Calculated properties

Task: estimate the r2SCAN result for TlSb(SO4)2 (P-3).
Answer: effective mass of holes in the a–b plane 14 mₑ and hole mass parallel to the c-axis 12 mₑ

Task: estimate the r2SCAN+U result for Fe3Ba2F10 (P21/c).
Answer: cell volume per atom 14.2 Å^3/atom

Task: estimate the r2SCAN+rVV10 result for C22H17P (P21).
Answer: me* 2.30 mₑ

Task: estimate the r2SCAN result for In4HgZr5 (P4/mmm).
Answer: Zr 4d orbital occupancy per atom 3.2, barycentre of the filled part of the Zr 4d band referenced to the Fermi energy -1.57 eV, Hg 5d orbital occupancy per atom 9.8, barycentre of the filled part of the Hg 5d band referenced to the Fermi energy -7.78 eV, In 5s orbital occupancy per atom 1.1 and barycentre of the filled part of the In 5s band referenced to the Fermi energy -6.18 eV

Task: estimate the r2SCAN+rVV10 result for WIn7Se20 (P1).
Answer: mass per unit volume 5.43 g/cm^3, E_compound − E_competing phases 143 meV per atom and cohesive energy per atom 3.24 eV/atom

Q: What does r2SCAN give for MgSe2O5 (Pbcn) (at 600 K)?
A: The lattice thermal conductivity is 1.7 W/(m·K), the lattice thermal conductivity κl in the absence of isotopic disorder is 1.7 W/(m·K), the lattice thermal conductivity κL for 100 nm grains is 1.5 W/(m·K), the thermal diffusivity of the lattice is 0.60 mm²/s, the CV is 2.84 MJ/(m³ K) and the anharmonic phonon linewidth as a percentage of phonon frequency (weighted by heat capacity) is 5.1.

Task: estimate the r2SCAN+rVV10 result for AgY2RbSe4 (Cmcm).
Answer: ΔEf -1.72 eV/atom

Q: What does r2SCAN give for Sn7CuZr10 (P-31m)?
A: The average QTAIM atomic volume of Zr is 17.0 Å³, the average QTAIM atomic volume of Cu is 18.5 Å³ and the average QTAIM atomic volume of Sn is 28.9 Å³.

Q: What does PBEsol give for a slab model of the (101) surface of Al6Ta (around 8 Å thick, {771} surface in the parent cubic setting, substitutional In on the outermost Al sites)?
A: The average nearest-neighbor distance is 2.748 angstrom, the distance between the outermost atomic planes is 8.943 angstrom and the distance from a substituted site to the nearest host atom in the film is 2.895 angstrom.

Task: estimate the r2SCAN+rVV10 result for Hf2ScK6Te6Cl3 (P-31m).
Answer: ΔEf -1.55 eV/atom

Task: estimate the PET-OMAD-S (machine-learned potential) result for Sn2MgS3 (Immm).
Answer: minimum optical phonon frequency ω_min at the Γ point (imaginary modes negative) -55.56 cm-1

Q: What does r2SCAN+rVV10 give for P42/nmc HfO2(001) on Pm-3m SrTiO3(100)?
A: The W_sep is 1.50 J/m², the minimum distance across the interface d_min is 1.94 angstrom and the potential step due to the interface dipole is 0.951 eV.

Q: What does r2SCAN give for InBiSr2O6 (P21/c) (at 300 kelvin)?
A: The a-axis lattice thermal conductivity is 3.4 W/(m·K), the lattice thermal conductivity κl in the b direction is 3.3 W/(m·K) and the κL,c is 3.6 W/(m·K).

Measurements on CuCl (F-43m) find a density of 4.14 g/cm³ (γ, zincblende) and a cohesive energy of 3.16 eV per atom (heats of formation).
Q: What does r2SCAN give for zinc-blende CuCl (F-43m)?
A: The mass per unit volume is 4.28 g/cm^3, the E_compound − E_competing phases is 53 meV per atom and the cohesive energy per atom is 3.15 eV/atom.

Task: estimate the PBEsol+DMFT result for GaTi2C MAX phase.
Answer: largest long-lived d-shell local moment in the paramagnetic state 0.005 μ_B and highest instantaneous on-site magnetic moment of the d electrons 1.549 μ_B

Task: estimate the HSE06 result for Tl2Hg2UI6 (C2/m).
Answer: calculated band gap 1.69 eV

Q: What does r2SCAN give for Sn3NiCu2S8 (R-3m)?
A: The energy separation to the next valence band of the same spin is 0.01 eV.

Q: What does r2SCAN give for BaLi2SiO4 (P63cm)?
A: The G-modulus is 41 GPa and the Young's modulus of elasticity is 106 GPa.

Q: What does r2SCAN give for Sr2Pt2Al (Fdd2)?
A: The ΔEf is -0.95 eV/atom.

Task: estimate the rVV10 result for Pt2Sn2S6TeSe (Cm).
Answer: calculated band gap 0.41 eV

Q: What does r2SCAN give for Au4Mg2CaSr (R-3m)?
A: The G-modulus is 23.2 GPa, the Young's modulus of elasticity is 60.5 GPa, the ν is 0.30, the mass per unit volume is 8.51 g/cm^3, the bulk modulus −V(∂P/∂V) is 47.5 GPa and the universal anisotropic index is 0.44.

Q: What does r2SCAN give for YAgOSe (P4/nmm)?
A: The magnitude of CQ(O) is 0.253 MHz, the highest NQR transition frequency for O is 0.076 MHz, the zz component of the Se electric-field-gradient tensor in its principal axis system is 12.7 ×10²¹ V/m² and the Se-site field-gradient asymmetry parameter is 0.00.

Task: estimate the r2SCAN+U result for LiGe2VO6 (P21/c).
Answer: shortest Ge–O bond length 1.71 angstrom, shortest V–O bond length 1.92 angstrom and shortest Li–O bond length 2.06 angstrom

Task: estimate the r2SCAN result for CaHfS3O12 (R3c).
Answer: G-modulus 20.8 GPa, Young's modulus of elasticity 57.2 GPa, ν 0.37, mass per unit volume 3.09 g/cm^3, bulk modulus −V(∂P/∂V) 73.9 GPa and universal anisotropic index 8.5

Q: What does PBEsol give for a neutral N_C center (site 1 of 2) in Hf6C3N2O (P-1) (supercell size: 36 atoms)?
A: The density of electronic states g(E) within roughly 0.4 eV on either side of the Fermi level is 0.238 states/eV per atom.

Q: What does r2SCAN+rVV10 give for LaAg3(CN)6·3H2O (P63/mcm)?
A: The zz component of the Ag electric-field-gradient tensor in its principal axis system is -32.3 ×10²¹ V/m², the Ag-site field-gradient asymmetry parameter is 0.01, the zz component of the La electric-field-gradient tensor in its principal axis system is 2.11 ×10²¹ V/m², the La-site field-gradient asymmetry parameter is 0.00, the magnitude of CQ(La) is 10.5 MHz and the highest NQR transition frequency for La is 2.26 MHz.

Task: estimate the PBEsol+DMFT result for Co5Ca (P6/mmm) (sheared by +3.6% between the [11-20] and [1-100] axes).
Answer: largest long-lived d-shell local moment in the paramagnetic state 0.927 μ_B, highest instantaneous on-site magnetic moment of the d electrons 1.603 μ_B and QP mass enhancement 2.626

Task: estimate the r2SCAN result for Ca2Pt7Al12 (P-6).
Answer: average Bader charge of Ca 1.43 e, average Bader charge of Pt -3.63 e and average Bader charge of Al 1.88 e

Q: What does SCAN give for AlB2-type ZrB2?
A: The density of electronic states g(E) within roughly 0.2 eV on either side of the Fermi level is 0.098 states/eV per atom.

Q: What does r2SCAN+rVV10 give for B1 PbS?
A: The spontaneous polarisation is 0.0 μC/cm2.

Q: What does LDA give for GaIn3N2Sb2 (C2/m)?
A: The density of electronic states g(E) within roughly 0.2 eV on either side of the Fermi level is 0.220 states/eV per atom.

Task: estimate the r2SCAN+rVV10 result for Cs2CaAg2(SCN)6·2H2O (P21/c).
Answer: Cs 5p orbital occupancy per atom 6.0, occupied Cs 5p band center relative to the valence band maximum -7.52 eV, Ag 4d orbital occupancy per atom 9.9, occupied Ag 4d band center relative to the valence band maximum -2.57 eV, C 2p orbital occupancy per atom 2.1 and occupied C 2p band center relative to the valence band maximum -4.46 eV